Crystal; Symmetry; System; Method; Remark; Result; experiment
Cs1 I6 Ti1 Tl1; P312, no. 149; -; r2SCAN+rVV10; -; "barycentre of the filled part of the Ti 3d band referenced to the valence band edge E_v -2.30 eV; iodine 5p occupation number per atom 5.3; barycentre of the filled part of the I 5p band referenced to the valence band edge E_v -1.56 eV"; -
NbSeS; P-6m2; -; r2SCAN+rVV10; -; "V_zz(Se) -5.09 ×10²¹ V/m²; selenium electric field gradient (EFG) asymmetry parameter 0.00; V_zz(S) -3.62 ×10²¹ V/m²; sulfur electric field gradient (EFG) asymmetry parameter 0.00; S quadrupolar coupling constant C_Q (absolute value) 6.07 MHz; highest-frequency S NQR line 3.04 MHz"; -
Co2 Fe1 Mn1 Ni6; Pm, no. 6; -; MEAM (force field); -; "polycrystalline transverse sound velocity 3.041 km/s; θ_D from the mean sound velocity 452.9 K"; -
CaAl2O(BO3)2; R-3c; electrons; HSE06 with spin–orbit coupling; -; "Seebeck coefficient α for a doping density of 1e+18/cm³ at room temperature -416 μV K⁻¹; Seebeck coefficient α for a doping density of 1e+19/cm³ at room temperature -224 μV K⁻¹; Seebeck coefficient α for a doping density of 1e+20/cm³ at room temperature -73 μV K⁻¹"; -
amorphous Sb21As10Se69; -; -; r2SCAN+rVV10; -; "volumetric mass density 4.864 g/cm3; average bond length 2.545 angstrom; ΔE_form -0.076 eV atom⁻¹"; -
SrAc2H8; Immm; -; r2SCAN; -; "m*_DOS (electrons) 1.4 m_0; effective density of states for electrons at room temperature 4.1e+19 cm^-3; energy distance from the lowest conduction band to the next 2.06 eV; m_h* 0.60 m_0; m_dh* 1.1 m_0; effective density of states in the valence band at room temperature 2.8e+19 cm^-3"; -
Cs2 I4 Zn1; Pnma, no. 62; -; r2SCAN; -; "shear modulus G 3 GPa; Young's modulus of elasticity 9 GPa"; -
Hf2 Ir1 Si2; C2/m, no. 12; Al-on-Si substitution, 1-in-12 replacement; PBEsol; -; density of electronic states g(E) within roughly 0.4 eV on either side of the Fermi level 0.353 states/eV per atom; -
FeF2; Pbca; -; r2SCAN+U shifted to the HSE06 gap; -; "n_∞ 1.58; high-frequency dielectric constant 2.50; refractive index at 589 nm 1.59; long-wavelength birefringence 0.007; birefringence (λ = 589 nm) 0.007; reciprocal dispersive power 59"; FeF2 (tetragonal, P42/mnm): refractive index 1.524 (single crystal, at 589 nm, along c, 298 K)
Ca1 O3 Sn1; Cmcm, no. 63; -2% strain applied along the [100] axis; HSE06; -; theoretical smallest direct gap 4.536 eV; -
Pnma SrRuO3(010) on P-4m2 InGaP2(001) [zincblende (100)]; -; -; r2SCAN+rVV10 with HSE06 band edges; this method failed a lab check: a barrier's change between two metals on one substrate; "Schottky barrier height for electrons 0.77 eV; Schottky barrier height for holes 1.01 eV"; -
a-SiO2/predominantly crystalline HfO2 with an oxide dipole layer of U; -; -; r2SCAN; a learned potential made the glass; "change in threshold voltage -0.264 V; thickness increase 4.166 angstrom; energy per cation with respect to the bulk crystalline oxide 0.264 eV"; -